Simulation summary

crystal & symmetry & system & theory & result \\
\hline
Ba2Zn2As3 & No. 12 & - & r2SCAN+rVV10 & root-mean-square displacement of arsenic atoms along a at 298 K 0.090 angstrom; r.m.s. amplitude of vibration of arsenic parallel to the b axis at 298 K 0.097 angstrom; root-mean-square displacement of arsenic along the c axis at 298 K 0.090 angstrom \\
9R-BaMnO3 & - & 300 K & r2SCAN+U & 3rd-order/2nd-order force ratio in percent for thermal displacements with classical statistics 15; percentage of the inverse lifetime of heat-carrying phonons due to four-phonon collisions 6; 100 × κC/(κP + κC) 5 \\
Hf2AgS4 & No. 227 & substitutional gold on the silver site, 12.5% Au-doped & r²SCAN & electronic DOS in a window of about ±0.4 eV centered on the Fermi energy 0.355 states/eV per atom \\
MnFe3PdNi & Pm & - & PBEsol & electronic DOS in a window of about ±0.2 eV centered on the Fermi energy 1.258 states/eV per atom; spin polarization near EF 11.42 %; largest local magnetic moment (spin contribution) 2.484 μ_B \\
BaAgB3S6 & Cc & - & r²SCAN & longitudinal e_max 0.12 C m⁻²; max. longitudinal piezo coefficient d 6.6 pC/N; highest piezoelectric d constant for shear deformation 10.1 pC/N; hydrostatic piezoelectric strain coefficient (magnitude) 1.1 pC/N; maximum longitudinal piezoelectric voltage coefficient g33* 105 mV m/N; maximum k_t² 0.6 % \\
BaSrCuO3 & No. 12 & - & r²SCAN & single-crystal elastic constant C44 48.5 GPa; single-crystal elastic constant C55 41.9 GPa; single-crystal elastic constant C66 59.3 GPa; single-crystal elastic constant C15 13.1 GPa; single-crystal elastic constant C25 4.0 GPa; single-crystal elastic constant C35 -1.7 GPa \\
Mo3Se2S4 & No. 187 & - & r2SCAN+rVV10 & average partial charge on molybdenum by Bader partitioning 1.23 e; average partial charge on selenium by Bader partitioning -0.50 e; average partial charge on sulfur by Bader partitioning -0.67 e \\
CaMg13 & No. 226 & - & r²SCAN & unscreened plasma energy of the conduction electrons 3.02 eV; lowest volume plasmon energy Ep 10.27 eV; −ε1/ε2 at 633 nm 1.9; fraction of incident sunlight absorbed by an opaque specimen 16 %; visible light transmittance of a 10 nm film 23 %; average interband dielectric loss factor ε″ over the 800–2500 nm band 97 \\